Calculated properties

When hexagonal Ti5Si3 in P6_3/mcm is calculated with DFT (r2SCAN), the average linear TEC at T = 1000 K is 9.1 ppm/°C. When orthorhombic perovskite CaRuO3 is calculated with DFT (r2SCAN), the average linear TEC at T = 1000 K is 10.9 ppm/°C. We ran DFT (r2SCAN) on Heusler Ni2TaAl and found that its average linear TEC at T = 1000 K is 10.8 ppm/°C and its average linear TEC at T = 1300 K is 10.9 ppm/°C. When cubic BaSnO3 in Pm-3m is calculated with DFT (r2SCAN), the average linear TEC at T = 1000 K is 10.7 ppm/°C and the average linear TEC at T = 1300 K is 10.8 ppm/°C. When rhombohedral Mg3V2O8 in R-3m is calculated with DFT (r2SCAN), the average linear TEC at T = 1000 K is 11.2 ppm/°C and the average linear TEC at T = 1300 K is 11.4 ppm/°C. We ran DFT (r2SCAN) on orthorhombic ScFe6Ga6 in Immm and found that its average linear TEC at T = 100 K is 8.0 ppm/°C, its average linear TEC at T = 200 K is 12.2 ppm/°C, its average linear TEC at room temperature is 13.5 ppm/°C, its average linear TEC at T = 400 K is 14.0 ppm/°C, its average linear TEC at T = 500 K is 14.2 ppm/°C and its average linear TEC at T = 700 K is 14.5 ppm/°C.